According to r²SCAN+rVV10, YScBr3 (C2/m) has a cell volume V of 567.2 Å³ and a number of formula units Z of 4.
At the r²SCAN+rVV10 level, TlPt2S3 (R-3m) shows a cell volume V (hexagonal axes, Z = 6) of 785.2 Å³.
According to r2SCAN meta-GGA, MgMn2O3 (Immm) (remark: not the ground state) has a cell volume V of 125.5 Å³ and a number of formula units Z of 2.
At the r²SCAN+U level, MnPdF6 (R-3) shows a cell volume V (hexagonal axes) of 297.1 Å³ and a number of atoms in the cell of 24.